DFT results

Within r²SCAN, SrCu2O2 in I41/amd, tetragonal is found to have a V/N of 15 Å3/atom. Within HSEsol, MnP-type MoAs (-0.75% uniaxial strain parallel to [010]) is found to have a V/N of 16 Å3/atom. Within rev-vdW-DF2, HgB2C8N8 in P-3m1 (at 1.5 GPa) is found to have a V/N of 15 Å3/atom. TaTi3C2N2 in I4/mmm, tetragonal was studied in GFN1-xTB (tight binding), where its V/N equals 9 Å3/atom. Within r²SCAN, Fe6CoGe in R-3m, rhombohedral is found to have a V/N of 12 Å3/atom. Within r²SCAN, RhSnTe in P21/c, monoclinic ((010) biaxial strain, ε = -1.5%) is found to have a V/N of 22 Å3/atom. InGaAsSb in I212121, orthorhombic was studied in WC, where its V/N equals 28 Å3/atom. Li3MgHf12N16 in Immm, orthorhombic was studied in r²SCAN, where its V/N equals 11 Å3/atom. Within r²SCAN, Li3Fe3OF7 in Cc is found to have a V/N of 11 Å3/atom. Within r2SCAN+rVV10, Cs3NpSe4 in Cmmm, orthorhombic is found to have a V/N of 39 Å3/atom. Within LDA, Nb6IrPt in Pm-3, cubic is found to have a V/N of 16 Å3/atom. Within SevenNet-0 (machine-learned potential), BaSr2CaTe4 in Cmmm, orthorhombic is found to have a V/N of 38 Å3/atom. Within r2SCAN+rVV10, Be2BrCl3 in Cm is found to have a V/N of 23 Å3/atom. Within TM, Mo3N in P6322, hexagonal is found to have a V/N of 13 Å3/atom. Within MACE-MPA-0+D3(BJ) (machine-learned potential), SrMnWO6 in P312 is found to have a V/N of 14 Å3/atom. kesterite Cu2CdGeSe4 in I-4 was studied in SevenNet-l3i5 (machine-learned potential), where its V/N equals 24 Å3/atom.